MnGa2Si3 (Pbcn, No. 60); r2SCAN; total magnetic moment: 0.00 μB per formula unit
AlSiCN (P3m1, No. 156); r²SCANh; magnetic moment per formula unit: 0.00 μB
Zr3Zn (P4/mmm, No. 123); PBEsol; net moment per formula unit: 0.00 μB
LuThPd2 (Pmma, No. 51); r2SCAN; total spin moment per formula unit: 0.00 μB
PbMgMnBr6 (P-31c, No. 163); r²SCAN+U+rVV10; total magnetic moment: 0.00 μB per formula unit
gamma-MoC (P-6m2); r²SCANh; magnetic moment: 0.00 μB per formula unit
ZrMn2FeRh4Ga2 (C2/m); r2SCAN; total spin moment: 0.00 μB/formula unit
KInF3 (Fm-3m, No. 225); r2SCAN; net magnetic moment: 0.00 μB per formula unit